hexagonal CrGe2 (10-11) [P6222, No. 180] was studied in r²SCAN, where its surface energy σ equals 0.83 J/m2. Within r²SCAN, tetragonal FeBe2Si3 (112) [I4cm, No. 108] (no spin) is found to have a surface energy σ of 1.66 J/m2. hexagonal Sc2BiSe (20-21) [P63/mmc, No. 194] was studied in r²SCAN+rVV10, where its surface energy σ equals 1.01 J/m2. orthorhombic MgPtIn (100) [Pnma, No. 62] was studied in r²SCAN+rVV10, where its surface energy σ equals 1.15 J/m2. The (201) surface of ScPd6Sn [P4/mmm] was studied in r²SCAN, where its surface energy σ equals 1.44 J/m2. orthorhombic CsVWO6 (011) [Ima2, No. 46] was studied in r²SCAN (remark: perhaps lowered by a distortion), where its surface energy σ equals 0.72 J/m2. orthorhombic Ba2InSb2F (111) [P212121, No. 19] was studied in r²SCAN+rVV10 (remark: may be polar), where its surface energy σ equals 0.66 J/m2. cubic TiMnBe4 (100) [F-43m, No. 216] was studied in r²SCAN, where its surface energy σ equals 2.83 J/m2. Within r²SCAN+rVV10, monoclinic BiN2F3 (001) [P21/m, No. 11] (terminated by N over N) is found to have a surface energy σ of 0.10 J/m2. Within r²SCAN, tetragonal CuZnS2 (211) [I-42d, No. 122] is found to have a surface energy σ of 0.61 J/m2. Within N12, trigonal MgAgCl3 (10-10) [P-31m, No. 162] (17.0 Å film) (remark: doubtful: it includes the strain energy of another functional's geometry) is found to have a surface energy σ of 0.13 J/m2. rhombohedral CuBiS2 (11-20) [R-3m, No. 166] (10.4 Å film) was studied in SOGGA (remark: doubtful: it includes the strain energy of another functional's geometry), where its surface energy σ equals 0.36 J/m2.